Computed values

r2SCAN+rVV10 run on trigonal KCaInCl6 (space group P-31c) finished: Vzz(Cl) = 10.4 ×10²¹ V/m², ηQ(Cl) = 0.43, Cl quadrupolar coupling magnitude = 20.6 MHz, highest NQR transition frequency for Cl = 10.6 MHz